Ti4TaCo5 [P4/mmm] / r²SCAN / real part of the dielectric function at 633 nm 13 / ε″(633 nm) 19
Sc3NiPd2Sn3 [P-62m] / r²SCAN / real part of the dielectric function at 633 nm 6.2 / ε″(633 nm) 21
ScNb2Ga2 [P4/mbm] / r²SCAN / real part of the dielectric function at 633 nm 3.6 / ε″(633 nm) 15
Ca2Cu3AgSn4 [P-4m2] / r²SCAN / real part of the dielectric function at 633 nm -7.7 / ε″(633 nm) 8.5
YVMnGe2 [I-4m2] / r²SCAN / real part of the dielectric function at 633 nm 9.1 / ε″(633 nm) 19
ScPd5Al [P4/mmm] / r²SCAN / real part of the dielectric function at 633 nm 15 / ε″(633 nm) 25
CoRh2Al8 [Immm] / r²SCAN / real part of the dielectric function at 633 nm 6.5 / ε″(633 nm) 18
Cu3Au4Al [I4/mmm] / r²SCAN / real part of the dielectric function at 633 nm -12 / ε″(633 nm) 4.0
Sc3CuC2 [P6_3/mmc] / r²SCAN / real part of the dielectric function at 633 nm -4.0 / ε″(633 nm) 31
Ti2AlC MAX phase / r²SCAN / real part of the dielectric function at 633 nm 5.6 / ε″(633 nm) 15
V7Al [Cmmm] / r²SCAN / real part of the dielectric function at 633 nm -1.5 / ε″(633 nm) 22
Zr4Os2N [Fd-3m] / r²SCAN / real part of the dielectric function at 633 nm 4.0 / ε″(633 nm) 26